Computed values

Within r2SCAN, SrCu₂Sn₂ (#12) is found to have a superconducting temperature at other mu star (0.10) of 0.44 K and a superconducting temperature at other mu star (0.16) of 0.00 K.
Within r2SCAN, Y₄Rh₉Ge₅ (#166) is found to have a superconducting temperature at other mu star (0.10) of 1.5 K and a superconducting temperature at other mu star (0.16) of 0.44 K.
Zr₅AlSn₃ (#193) was studied in r2SCAN, where its superconducting temperature at other mu star (0.10) equals 1.5 K and its superconducting temperature at other mu star (0.16) equals 0.39 K.
CaIr2Si2 (I4/mmm) was studied in r2SCAN, where its superconducting temperature at other mu star (0.10) equals 0.00 K and its superconducting temperature at other mu star (0.16) equals 0.00 K.
YPt₅Sb (#123) was studied in r2SCAN, where its superconducting temperature at other mu star (0.10) equals 0.00 K and its superconducting temperature at other mu star (0.16) equals 0.00 K.
Within PBEsol+SOC, TaRh₃Al₂ (#123) is found to have a superconducting temperature at other mu star (0.10) of 0.00 K and a superconducting temperature at other mu star (0.16) of 0.00 K.
niobium indium carbide MAX phase was studied in r2SCAN, where its superconducting temperature at other mu star (0.10) equals 0.82 K and its superconducting temperature at other mu star (0.16) equals 0.00 K.